Compound & Space group & Functional & Absorption of a small sphere in water (400 to 700 nm) [μm²/μm³] & Absorption of a small sphere in water (700 to 1350 nm) [μm²/μm³] \\
\hline
cubic Hf$_3$ZrC$_4$ & Pm$\bar{3}$m, #221 & r²SCAN & 17 & 6.8 \\
Sr2Pt6BSb & R-3m & r²SCAN & 23 & 4.5 \\
Y3Mg3PtCuAu & P-6 & r²SCAN & 24 & 5.6 \\
tetragonal MgPd$_{12}$Ag$_3$ & P4/mmm, #123 & r²SCAN & 19 & 4.2 \\